DFT results

With r²SCAN+rVV10, we obtain for potassium tritelluride (space group Pnma) an upper limit of the phonon spectrum of 166 1/cm, a highest long-wavelength LO phonon frequency ω$_{LO}$ of 166 1/cm, a mean vibrational frequency of 90 1/cm, an equivalent Debye temperature for the first phonon frequency moment of 172 K, a largest phonon DOS gap of 7 1/cm and a ZPE of 16.7 meV per atom.
With r²SCAN+U, we obtain for Ba$_{4}$NpTa$_{3}$O$_{12}$ (space group Im$\bar{3}$m) a formation energy from the elements of -3.24 eV atom⁻¹.